{"formula": "Ta3In", "sg": "P4/mmm", "xc": "r2SCAN", "cell volume (4 atoms) [Å³]": 74.81}
{"formula": "Cs16Hg7CdI8Br24", "sg": "Cm", "xc": "HSEsol", "cell volume [Å³]": 4784, "number of formula units Z": 2}
{"formula": "SrMn7O12", "sg": "Im-3", "xc": "r2SCAN+U", "cell volume (40 atoms) [Å³]": 409.6}
{"formula": "titanium disilicide", "sg": "Fm-3m", "xc": "PBEsol", "cell volume (12 atoms) [Å³]": 203.5}
{"formula": "Pd2AuH2", "sg": "Imm2", "xc": "r2SCAN", "cell volume [Å³]": 109.8, "number of atoms in the cell": 10, "volume per atom [Å³]": 10.98}
{"formula": "tricopper silicide", "sg": "P63/mmc", "xc": "PBEsol+D3(BJ)-ATM", "cell volume [Å³]": 89.61, "number of atoms in the cell": 8}
{"formula": "ZrTi3Co4Ge4", "sg": "Pm", "xc": "PBEsol", "cell volume (12 atoms) [Å³]": 165.7}
{"formula": "Ca4BiTe2Br", "sg": "I4/mmm", "xc": "r2SCAN", "cell volume (Z = 2) [Å³]": 516.9, "volume per atom [Å³]": 32.31}
{"formula": "Zn2Ga", "sg": "P-3m1", "xc": "MACE-MPA-0 (machine-learned potential)", "cell volume (Z = 1) [Å³]": 49.60}
{"formula": "KNaPdS2", "sg": "Pmmn", "xc": "r2SCAN+rVV10", "cell volume [Å³]": 214.5, "number of atoms in the cell": 10}
{"formula": "NdMnReO6", "sg": "Pna21", "xc": "r2SCAN+U", "cell volume [Å³]": 449.6, "number of atoms in the cell": 36}
{"formula": "Ti2MoIr", "sg": "Fm-3m", "xc": "r2SCAN", "cell volume [Å³]": 240.6, "number of formula units Z": 4, "volume per atom [Å³]": 15.04}